Computed values

Q: What does r²SCAN+rVV10 give for Ir₂Ba₂GeSi (P4mm)?
A: The modulus of elasticity in shear is 24.0 GPa, the Young's modulus of elasticity is 58.9 GPa, the Poisson ratio is 0.23, the density ρ is 7.54 g/cm³, the hydrostatic bulk modulus is 25.5 GPa and the Ranganathan–Ostoja-Starzewski anisotropy index is 6.1.

Q: What does r²SCAN give for the yttrium copper sulfide YCuS₂ (I4̄2d)?
A: The modulus of elasticity in shear is 8 GPa and the Young's modulus of elasticity is 24 GPa.

Q: What does r²SCAN give for BaAu3Si2 (C2/m)?
A: The modulus of elasticity in shear is 28.4 GPa, the Young's modulus of elasticity is 76.0 GPa, the Poisson ratio is 0.34, the density ρ is 9.65 g/cm³, the hydrostatic bulk modulus is 71.7 GPa and the Ranganathan–Ostoja-Starzewski anisotropy index is 4.3.

Task: estimate the r²SCAN result for the vanadium oxide V₄O₉ (Pnma).
Answer: modulus of elasticity in shear 48.1 GPa and Young's modulus of elasticity 127 GPa

Q: What does r²SCAN+U give for MnInO3 (P63cm)?
A: The modulus of elasticity in shear is 68.8 GPa, the Young's modulus of elasticity is 184 GPa, the Poisson ratio is 0.33, the density ρ is 6.25 g/cm³, the hydrostatic bulk modulus is 184 GPa and the Ranganathan–Ostoja-Starzewski anisotropy index is 0.76.

Q: What does r²SCAN give for Ni₃CuZn₄ intermetallic (I4/mmm)?
A: The modulus of elasticity in shear is 65.1 GPa, the Young's modulus of elasticity is 172 GPa, the Poisson ratio is 0.32, the density ρ is 8.84 g/cm³, the hydrostatic bulk modulus is 160 GPa and the Ranganathan–Ostoja-Starzewski anisotropy index is 1.8.

Q: What does r²SCAN give for CaBi6V4O20 (P-1)?
A: The modulus of elasticity in shear is 31.1 GPa, the Young's modulus of elasticity is 77.6 GPa, the Poisson ratio is 0.25, the density ρ is 6.64 g/cm³, the hydrostatic bulk modulus is 48.8 GPa and the Ranganathan–Ostoja-Starzewski anisotropy index is 1.7.

Task: estimate the r²SCAN result for the cesium rubidium arsenide CsRb₂As (Fm3̄m).
Answer: modulus of elasticity in shear 7 GPa and Young's modulus of elasticity 19 GPa